Computed values

Q: What does r²SCAN+rVV10 give for orthorhombic RbZnIF$_2$ [Cmcm]?
A: The distance to the next valence band is 0.00 eV.